Simulation summary

Calculations on Co2Ni5Rh4 [C2/m] with r2SCAN yield a magnetization of 1.03 T and a Fermi-level spin polarization of -55 %.
In the lab, AlCo2Ta (Fm-3m) shows a saturation moment per atom of 0.375 μB (L2_1). Calculations on L21 AlCo2Ta with r2SCAN yield a magnetization of 0.45 T and a Fermi-level spin polarization of 100 %.